{"compound": "O5 Si2 Sr1", "space_group": "Cmce, #64", "method": "r²SCAN", "slope of E_g(T) at 300 K from lattice expansion alone [meV/K]": -0.06, "thermal-expansion term of the zero-point band-gap renormalisation [meV]": -31, "thermal expansion (TE) correction to the static-lattice bandgap at 300 K [meV]": -40}